Calculated properties

Li2KAsI6 (R-3) was studied in PBEsol, where its conventional cell volume (hexagonal axes, 30 atoms) equals 1123 Å³ and its volume per atom equals 37.43 Å³.

Within r²SCAN, TaVN (P4/nmm) is found to have a volume of the conventional unit cell of 69.50 Å³ and a number of formula units Z of 2.

Within MACE-MPA-0 (machine-learned potential), monoclinic Ag8 Au1 Cu3 (C2/m, #12) is found to have a unit cell volume of 399.4 Å³, a number of formula units Z of 2 and a volume per atom of 16.64 Å³.

CaV2O5 (Pmmn) was studied in r²SCAN, where its volume of the conventional unit cell (Z = 2) equals 199.2 Å³.

tetragonal Dy1 Na1 O2 (I4$_1$/amd, #141) was studied in r²SCAN+rVV10, where its unit cell volume equals 213.1 Å³, its number of atoms in the cell equals 16 and its volume per atom equals 13.32 Å³.

hexagonal BN was studied in LDA, where its conventional cell volume (4 atoms) equals 34.65 Å³ and its volume per atom equals 8.663 Å³.

tetragonal Se1 Si1 Zr1 (P4/nmm, #129) was studied in r²SCAN, where its unit cell volume equals 113.5 Å³ and its number of atoms in the cell equals 6.

BaPtIn2 (Cmcm) was studied in PET-OMat-S (machine-learned potential), where its unit-cell volume (16 atoms) equals 445.2 Å³ and its volume per atom equals 27.83 Å³.

monoclinic Ca6 Ga2 O1 (P2$_1$/c, #14) was studied in r²SCAN, where its unit-cell volume equals 475.4 Å³ and its number of atoms in the cell equals 18.

trigonal Au2 Co1 Ga2 (P3m1, #156) was studied in PBEsol, where its conventional cell volume equals 81.15 Å³, its number of atoms in the cell equals 5 and its volume per atom equals 16.23 Å³.

Within MS2, monoclinic K1 S4 Si1 Yb1 (P2$_1$, #4) is found to have a unit-cell volume of 345.1 Å³ and a number of formula units Z of 2.

orthorhombic Al1 Co5 Pt1 W1 (Amm2, #38) was studied in PBEsol, where its conventional cell volume equals 187.5 Å³, its number of atoms in the cell equals 16 and its volume per atom equals 11.72 Å³.

NiWS4 (P2/c) was studied in HSEsol, where its volume of the unit cell equals 187.7 Å³ and its number of atoms in the cell equals 12.

tetragonal Ca1 Ga2 Ni1 Pt1 (I$\bar{4}$m2, #119) was studied in MS-PBEl, where its unit cell volume equals 175.8 Å³ and its number of atoms in the cell equals 10.

Within PET-OMat-S (machine-learned potential), β-brass (CuZn) is found to have a unit cell volume of 25.92 Å³ and a number of formula units Z of 1.

cubic Au1 Ca2 Pt1 (Fm$\bar{3}$m, #225) was studied in LDA, where its unit-cell volume equals 327.3 Å³ and its number of atoms in the cell equals 16.

orthorhombic Rh1 Ru2 (Cmcm, #63) was studied in r²SCAN, where its cell volume V equals 162.7 Å³ and its number of formula units Z equals 4.

Within optB88-vdW, MgCu2-type ZrZn$_2$ is found to have a conventional cell volume (Z = 8) of 393.3 Å³.

Within MS1, Ge2N2O (Cmc21) is found to have a unit cell volume (20 atoms) of 274.8 Å³.

Within PBEsol, trigonal As1 Ga3 N1 P1 (P3m1, #156) is found to have a conventional cell volume of 107.4 Å³ and a number of formula units Z of 1.

trigonal Cd3 Pt2 (P$\bar{3}$m1, #164) was studied in LDA, where its unit cell volume (Z = 1) equals 93.30 Å³.

Within r²SCAN+D4, triclinic Cl13 H3 N2 Si2 (P1, #1) is found to have a unit-cell volume (Z = 1) of 490.8 Å³ and a volume per atom of 24.54 Å³.

tetragonal K1 Nb1 O4 Rb2 (I$\bar{4}$2m, #121) was studied in HSE06, where its cell volume V (16 atoms) equals 379.1 Å³.

hexagonal H3 O3 Sc1 (P6$_3$/m, #176) was studied in SevenNet-0 (machine-learned potential), where its cell volume V equals 112.5 Å³, its number of formula units Z equals 2 and its volume per atom equals 8.033 Å³.